DFT results

crystal  space group  case  functional  result
Fe5Mn3TaHf3  P3m1  -  r²SCAN  mean Hf Bader volume 14.3 Å³; mean Ta Bader volume 16.9 Å³; mean Mn Bader volume 13.9 Å³; mean Fe Bader volume 14.3 Å³
GaCo  P21  (100) slab  r²SCAN  surface energy 1.5 J m-2